DFT results

PbGaAlO4 (P4/nbm) | r2SCAN | unit-cell volume: 205.5 Å³ | number of formula units Z: 2
CsYS2 (R-3m) | SevenNet-0+D3(BJ) (machine-learned potential) | unit-cell volume (hexagonal axes): 342.5 Å³ | number of formula units Z: 3 | volume per atom: 28.54 Å³
MgGe(BO3)2 (R-3) | r2SCAN | unit-cell volume (hexagonal axes, 30 atoms): 261.0 Å³ | volume per atom: 8.700 Å³
Eu2SeTe (P4/mmm) | PET-OMat-S (machine-learned potential) | unit-cell volume: 128.6 Å³ | number of atoms in the cell: 4